First-principles data

compound & symmetry & functional & result \\
\hline
K2TlBiCl6 & P21 & r2SCAN+rVV10 & magnetization M 0.00 μB per atom \\
MnP-type zirconium monotelluride & Pnma & r²SCAN & enthalpy of formation -1.01 eV per atom \\
ZrScNi4Si4 & Cmmm & r²SCAN & density of states within about 0.4 eV of the Fermi energy 0.590 states/eV per atom \\
Zr$_2$VCo$_3$Si$_3$ & Amm2 & RPBE & density of states within about 0.2 eV of the Fermi energy 0.773 states/eV per atom \\